When GeSi3 (space group Cmcm) (-0.75% biaxial strain in the (001) plane) is calculated with r2SCAN, the longest Si–X distance (X = first-shell neighbor) is 2.390 Å and the strain component in the direction normal to (001) is 0.355 %.

When ordered PdSi2.5Ge0.5P2 (space group No. 1) ([010] axis strained uniaxially by -1.5%) is calculated with HSE06, the longest Si–X distance (X = first-shell neighbor) is 2.457 Å and the mean lateral strain ε_lat is 0.416 %.